{"compound": "RuPt14Pd", "space_group": "P4/mmm", "system": "neutral Pd-on-Pt antisite (site 5 of 5), 32-atom cell, from the pure elements", "method": "r2SCAN+SOC", "remark": "doubtful: it includes the strain energy of another functional's geometry", "ΔEf [eV]": -0.1}
{"compound": "ordered PdGe0.5Si0.5", "space_group": "P4mm", "method": "mBEEF", "electronic density of states near the Fermi level (within about 0.2 eV) [states/eV per atom]": 0.236}
{"compound": "LiSr2Mg2AlN4", "space_group": "P1", "method": "an estimate of Ce³⁺'s light (r2SCAN+U ΔSCF and a learned potential's force constants)", "estimated Ce³⁺ Stokes shift [eV]": 0.62, "estimated FWHM of each of the two Ce³⁺ emission bands at 300 K [meV]": 314}
{"compound": "GaSbO3", "space_group": "R-3", "system": "at 600 K", "method": "r2SCAN+rVV10", "upper cut-off frequency enclosing 50% of the integrated spectral thermal conductivity κ(ω) for 100 nm grains [cm^-1]": 64, "upper cut-off frequency enclosing 90% of the integrated spectral thermal conductivity κ(ω) for 100 nm grains [cm^-1]": 202}
{"compound": "Ta2Pd3Pt4", "space_group": "C2/m", "method": "r2SCAN", "plasma frequency ωp [eV]": 3.48, "Fermi velocity vF (rms) [×10⁵ m/s]": 3.86, "product of electrical resistivity ρ and carrier mean free path λ [×10⁻¹⁶ Ω m²]": 16.6, "lowest plasma frequency ωp [eV]": 2.92, "largest principal value of ωp [eV]": 3.83, "ρλ along the most favorable axis [×10⁻¹⁶ Ω m²]": 13.6}
{"compound": "Sr6Bi3Sb", "space_group": "P21/c", "method": "HSE06", "calculated minimum direct energy gap [eV]": 0.88, "calculated band gap with SOC [eV]": 0.55, "calculated direct band gap with SOC [eV]": 0.55}
{"compound": "In2GeS4", "space_group": "Pnma", "system": "vacant germanium site, under the most favorable growth conditions for the defect", "method": "r2SCAN with HSE06 band edges", "charge-state +2 formation energy (EF at the VB maximum) [eV]": 1.54, "charge-state -2 formation energy (EF at the VB maximum) [eV]": 2.23}
{"compound": "Hf3Ni2Si2Ge2", "space_group": "Cm", "method": "TM", "remark": "doubtful: it includes the strain energy of another functional's geometry", "alloy formation enthalpy from the C2/m parent compounds Hf3Ni2Si4 and Hf3Ni2Ge4 [meV per atom]": 7.516}
{"compound": "LaPt2AuSi", "space_group": "P4/nmm", "method": "r2SCAN", "heat of formation [eV/atom]": -1.1}
{"compound": "Zr5Zn2", "space_group": "C2/c", "method": "r2SCAN", "real part of the dielectric constant at a wavelength of 633 nm": -0.82, "ε2 at 633 nm": 27}
{"compound": "Cs4H2BrCl", "space_group": "P2/m", "method": "r2SCAN+rVV10", "VB1–VB2 splitting [eV]": 0.09}
{"compound": "La6Au2PN", "space_group": "P2_1/c", "method": "r2SCAN+rVV10", "orbital-resolved DOS at EF for La 5d (eV⁻¹ per La atom)": 0.83, "orbital-resolved DOS at EF for La 4f (eV⁻¹ per La atom)": 0.067, "orbital-resolved DOS at EF for Au 5d (eV⁻¹ per Au atom)": 0.062, "orbital-resolved DOS at EF for P 3p (eV⁻¹ per P atom)": 0.071, "orbital-resolved DOS at EF for N 2p (eV⁻¹ per N atom)": 0.051}
{"compound": "VFe2Pt8", "space_group": "C2/m", "method": "r2SCAN", "elastic constant C44 [GPa]": 115, "elastic constant C55 [GPa]": 58.9, "elastic constant C66 [GPa]": 118, "elastic constant C15 [GPa]": -9.1, "elastic constant C25 [GPa]": 5.2, "elastic constant C35 [GPa]": 16.1}
{"compound": "trirutile NiTa2O6", "method": "r2SCAN+U", "dω/dP of the highest-frequency phonon [cm-1/GPa]": 4.3, "mode Grüneisen parameter of the highest-frequency phonon": 1.02, "minimum mode Grüneisen parameter for frequencies at or above 50 cm-1": -5.6, "K0 [GPa]": 209}
{"compound": "NbMo2VSi4", "space_group": "Pmm2", "method": "AM05", "electronic density of states near the Fermi level (within about 0.2 eV) [states/eV per atom]": 0.599}
{"compound": "BaRhN", "space_group": "P4_2/mmc", "method": "r2SCAN", "average Bader volume of Ba [Å³]": 24.5, "average Bader volume of Rh [Å³]": 24.4, "average Bader volume of N [Å³]": 12.9}